{"formula": "RbRhF6", "sg": "R-3m", "xc": "DFT (r2SCAN)", "unit cell volume (hexagonal axes) [Å³]": 386.2, "number of atoms in the cell": 24}
{"formula": "Ni₄Ga₃", "sg": "R3̄, No. 148", "xc": "DFT (r2SCAN)", "unit cell volume (hexagonal axes, Z = 6) [Å³]": 491.4, "volume per atom [Å³]": 11.70}
{"formula": "CrTa₁₂O₃₃", "sg": "C2, No. 5", "xc": "DFT (r2SCAN)", "unit cell volume (Z = 2) [Å³]": 1261}
{"formula": "Mn₃FeAl₁₁", "sg": "P1, No. 1", "xc": "DFT (r2SCAN)", "conventional cell volume (Z = 1) [Å³]": 210.8}
{"formula": "Be₂GaPN₄", "sg": "Pmn2₁, No. 31", "xc": "DFT (r2SCAN)", "cell volume [Å³]": 137.6, "number of formula units Z": 2, "volume per atom [Å³]": 8.600}
{"formula": "SrBi₂F₈", "sg": "C2/m, No. 12", "xc": "DFT (r2SCAN)", "conventional cell volume [Å³]": 315.0, "number of atoms in the cell": 22}
{"formula": "Zr5Sn3B", "sg": "P63/mcm", "xc": "DFT (r2SCAN)", "unit-cell volume (18 atoms) [Å³]": 369.2}
{"formula": "ZrVTi₂Si₄", "sg": "Cmmm, No. 65", "xc": "DFT (PBEsol)", "volume of the unit cell [Å³]": 235.5, "number of atoms in the cell": 16}
{"formula": "Th2CeO6", "sg": "Immm", "xc": "DFT (PBEsol)", "volume of the conventional unit cell (Z = 2) [Å³]": 250.5, "volume per atom [Å³]": 13.92}
{"formula": "Rb₂AsOF₅", "sg": "I4mm, No. 107", "xc": "r2SCAN+D3(BJ)", "volume of the unit cell [Å³]": 305.1, "number of atoms in the cell": 18}
{"formula": "MgHf3N", "sg": "Pm-3m", "xc": "DFT (r2SCAN)", "cell volume V [Å³]": 88.30, "number of formula units Z": 1}
{"formula": "Sn₂BiNbO₆", "sg": "Amm2, No. 38", "xc": "r2SCAN+rVV10", "conventional cell volume [Å³]": 323.0, "number of formula units Z": 2}
{"formula": "α-Cd₃As₂", "sg": "I4₁/acd, No. 142", "xc": "r2SCAN+rVV10", "unit cell volume [Å³]": 4080, "number of formula units Z": 32}
{"formula": "Ag₂CdSiS₃Te", "sg": "Cm, No. 8", "xc": "DFT (r2SCAN)", "volume of the conventional unit cell [Å³]": 387.2, "number of formula units Z": 2}
{"formula": "NiRhIr₂", "sg": "Pmm2, No. 25", "xc": "DFT (r2SCAN)", "unit cell volume [Å³]": 53.04, "number of atoms in the cell": 4, "volume per atom [Å³]": 13.26}
{"formula": "LaSr4", "sg": "R-3m", "xc": "DFT (PBEsol)", "unit cell volume (hexagonal axes) [Å³]": 708.0, "number of formula units Z": 3}
{"formula": "ZrSi2-type HfGe₂", "xc": "hybrid DFT (HSE06)", "unit cell volume [Å³]": 213.6, "number of formula units Z": 4, "volume per atom [Å³]": 17.80}
{"formula": "Ir₂OS₃", "sg": "P2/m, No. 10", "xc": "r2SCAN+rVV10", "unit cell volume [Å³]": 365.8, "number of formula units Z": 4}
{"formula": "KIn₂Ga", "sg": "F4̄3m, No. 216", "xc": "MACE-MPA-0 (machine-learned potential)", "unit cell volume [Å³]": 441.2, "number of formula units Z": 4, "volume per atom [Å³]": 27.57}
{"formula": "SnC₂O₄", "sg": "C2/c, No. 15", "xc": "r2SCAN+rVV10", "unit cell volume (Z = 4) [Å³]": 373.2}
{"formula": "tetragonal InTe", "sg": "I4/mcm, No. 140", "xc": "r2SCAN+rVV10", "unit-cell volume [Å³]": 515.2, "number of formula units Z": 8}
{"formula": "MnFe", "sg": "C2/m, No. 12", "xc": "DFT (r2SCAN)", "volume of the conventional unit cell (16 atoms) [Å³]": 207.8}
{"formula": "Ti₃MoCuNi", "sg": "I4/mmm, No. 139", "xc": "EAM (force field)", "conventional cell volume [Å³]": 365.6, "number of atoms in the cell": 24}
{"formula": "alpha-ZrNBr", "xc": "r2SCAN+D4", "cell volume V [Å³]": 131.0, "number of atoms in the cell": 6}
{"formula": "Sm₂Fe₁₅Co₂", "sg": "Cm, No. 8", "xc": "DFT (r2SCAN)", "unit cell volume [Å³]": 525.2, "number of formula units Z": 2}
{"formula": "Na₅Ga₂", "sg": "R3̄m, No. 166", "xc": "BEEF-vdW", "volume of the unit cell (hexagonal axes) [Å³]": 570.8, "number of atoms in the cell": 21, "volume per atom [Å³]": 27.18}
{"formula": "SnBrCl", "sg": "Amm2, No. 38", "xc": "optB86b-vdW", "unit cell volume [Å³]": 490.0, "number of atoms in the cell": 18, "volume per atom [Å³]": 27.22}
{"formula": "cubic perovskite YAlO3", "sg": "Pm-3m", "xc": "AM05", "cell volume [Å³]": 49.73, "number of formula units Z": 1, "volume per atom [Å³]": 9.947}
{"formula": "CuMg₂GaS₄", "sg": "I4̄2m, No. 121", "xc": "HSEsol", "unit cell volume (Z = 2) [Å³]": 324.6}
{"formula": "Pd₃Tl₂SeS", "sg": "R3m, No. 160", "xc": "rMS-RPBEl", "unit-cell volume (hexagonal axes, 21 atoms) [Å³]": 437.4}
{"formula": "ScNb₂C₂", "sg": "R3̄m, No. 166", "xc": "DFT (r2SCAN)", "unit cell volume (hexagonal axes, 15 atoms) [Å³]": 203.4}
{"formula": "Bi2Fe4O9", "sg": "Pbam", "xc": "DFT (PBE)", "unit-cell volume (30 atoms) [Å³]": 419.1, "volume per atom [Å³]": 13.97}